Calculated properties

r2SCAN gives CuScS2 [#62] (temperature: 300 K) a cubic forces at classical thermal displacements percent of harmonic of 23, a four phonon percent of heat carrying phonons scattering of 15 and a tunnelling percent of conductivity of 12.
r2SCAN+rVV10 gives the (101) surface of Ag2CdSnSe2S2 [Fmm2] (ending in Se2S over 2 Ag, from the bulk band edges) a surface electron affinity of 5.4 eV.
r2SCAN gives VRh6Ga [#123] a net magnetic moment of 0.0 μB per atom.
r2SCAN gives V3Ir4Al8 [Pm-3m] a sizes of spin moments (with spin-orbit coupling, V) of 2.07 μB and a net spin moment (with spin-orbit coupling) of 7.38 μB per formula unit.
r2SCAN+rVV10 gives amorphous silicon lanthanum titanium aluminum oxide (La/(Si+La+Ti+Al) = 0.21, Ti/(Si+La+Ti+Al) = 0.19, Al/(Si+La+Ti+Al) = 0.1) (remark: a learned potential made the glass) a harmonic heat capacity (100 K) of 0.221 J/(g K), a harmonic heat capacity (150 K) of 0.334 J/(g K), a harmonic heat capacity (200 K) of 0.425 J/(g K), a harmonic heat capacity (250 K) of 0.498 J/(g K), a harmonic heat capacity (300 K) of 0.557 J/(g K) and a harmonic heat capacity (400 K) of 0.642 J/(g K).
PET-OMAD-S (machine-learned potential) gives CsGaH2 [#63] a bulk modulus of 17 GPa.
r2SCAN gives Fe4GaGe3 [R3] a mean Bader basin volume (Fe) of 11.6 Å³, a mean Bader basin volume (Ga) of 13.2 Å³ and a mean Bader basin volume (Ge) of 14.8 Å³.
PBEsol predicts that In4GaPSb4 [R3m] has an elastic constant C33 of 91.33 GPa, an elastic constant C44 of 20.81 GPa, a Poisson's ratio (Hill average) of 0.292, a Vickers hardness (empirical estimate) of 3.456 GPa, a longitudinal speed of sound in a polycrystal of 3.754 km/s and a transverse speed of sound in a polycrystal of 2.036 km/s.
r2SCAN+rVV10 with HSE06 band edges gives a Heusler Co2FeSi (110) contact on SiO2 (100) [P41212] (remark: this method failed a lab check: a barrier's change between two metals on one substrate) an electron barrier of 3.55 eV and a hole barrier of 4.00 eV.
a dielectric-dependent hybrid+SOC predicts that the interface of KTaO3 with KNbO3, pseudomorphic on SrTiO3(001) has a hole barrier from the first layer into the second of -0.199 eV, a calculated first layer's gap of 3.854 eV and a calculated second layer's gap of 2.983 eV.
r2SCAN predicts that CrIrBe4 [F-43m] has a states at Fermi level with spin-orbit coupling of 0.17 per eV per atom and a cohesive energy with spin-orbit coupling of 4.64 eV/atom.
r2SCAN predicts that Cs2AgBiBr6 [Fm-3m] (+1% biaxial strain in the (001) plane) has a calculated band gap of 1.6 eV. Experimentally, unstrained Cs2AgBiBr6 (double perovskite, Fm-3m) has a band gap of 1.95 eV.
r2SCAN predicts that La7Pt5In6Ge3 [#174] has a calculated band gap of 0.0 eV.
HSE06 gives Ru3Sn2Si [#65] an elastic Debye temperature of 333.9 K.
r2SCAN predicts that Zr2Ni3P3 [#62] has a resistivity times mean free path along worst axis of 29.5 ×10⁻¹⁶ Ω m².
r2SCAN predicts that ScMo2Fe9 [#166] has a net magnetic moment of 1.7 μB per atom.